{"formula": "Gd3Co7Ni2B6", "sg": "Cmmm", "xc": "a learned potential, quasi-harmonic to first order, on a structure that the potential relaxed and DFT didn't", "thermal expansion along c at 300 K by a learned potential [10⁻⁶/K]": 13.4}